Simulation summary

MgRhPtSn (space group I-4m2); r2SCAN meta-GGA; DOS at E_F with SOC 0.27 per eV per atom
SnV2WO8 (space group Cmmm); HSE06 hybrid DFT; calculated direct band gap 1.21 eV; calculated SOC-corrected band gap 1.20 eV
Sr2YRhO6 (space group P21/c); r2SCAN meta-GGA; stiffness matrix element C46 2.8 GPa
zirconium diantimonide (space group Pnnm), recoil-free γ-ray resonance absorption by antimony-121; r2SCAN meta-GGA; ⟨δ⟩ relative to InSb -0.29 mm/s
CaMoSbO6 (space group C2/c), at 600 K; r2SCAN+U; cubic anharmonic force as a percentage of the harmonic force at classical thermal displacements 21; percentage contribution of four-phonon processes to the scattering of heat-carrying phonons 7; percentage of κ_lat carried by phonon coherences 31
Lu(OH)2Br (space group P2_1/m); r2SCAN+rVV10; stiffness matrix element C11 119 GPa; stiffness matrix element C12 45.5 GPa; stiffness matrix element C13 23.1 GPa; stiffness matrix element C22 156 GPa; stiffness matrix element C23 35.3 GPa; stiffness matrix element C33 78.0 GPa
LiBi2NbO6 (space group P2_1/c); DFT (PBEsol) (remark: without LO-TO splitting); ω_max(Γ) 679 1/cm
Rb2NaFeO4 (space group C2); r2SCAN+U; m_e* at 15° from a 13 m0; effective electron mass at 15° to the ab-plane normal 28 m0; b-axis electron effective mass 28 m0